Calculated properties

monoclinic Zr2IrZn (P21/m) by DFT (r2SCAN) -> absorption cross section per unit volume of a small sphere in water from 400 to 700 nm 14 μm²/μm³, absorption cross section per unit volume of a small sphere in water from 700 to 1350 nm 4.7 μm²/μm³
tetragonal ordered Hf4.5Ti0.5In (P4/mmm) by DFT (r2SCAN) -> absorption cross section per unit volume of a small sphere in water from 400 to 700 nm 16 μm²/μm³, absorption cross section per unit volume of a small sphere in water from 700 to 1350 nm 3.9 μm²/μm³
tetragonal BaSc4In5 (P4/mmm) by DFT (r2SCAN) -> absorption cross section per unit volume of a small sphere in water from 400 to 700 nm 17 μm²/μm³, absorption cross section per unit volume of a small sphere in water from 700 to 1350 nm 5.1 μm²/μm³
tetragonal HfPd8 (I4/mmm) by DFT (r2SCAN) -> absorption cross section per unit volume of a small sphere in water from 400 to 700 nm 15 μm²/μm³, absorption cross section per unit volume of a small sphere in water from 700 to 1350 nm 4.8 μm²/μm³
tetragonal La4YAg (P4/mmm) by DFT (r2SCAN) -> absorption cross section per unit volume of a small sphere in water from 400 to 700 nm 19 μm²/μm³, absorption cross section per unit volume of a small sphere in water from 700 to 1350 nm 4.4 μm²/μm³
rhombohedral LaYSeS (R3m) by DFT (r2SCAN) -> absorption cross section per unit volume of a small sphere in water from 400 to 700 nm 44 μm²/μm³, absorption cross section per unit volume of a small sphere in water from 700 to 1350 nm 7.4 μm²/μm³
trigonal Hf3TiSb2P2 (P3m1) by DFT (r2SCAN) -> absorption cross section per unit volume of a small sphere in water from 400 to 700 nm 12 μm²/μm³, absorption cross section per unit volume of a small sphere in water from 700 to 1350 nm 5.9 μm²/μm³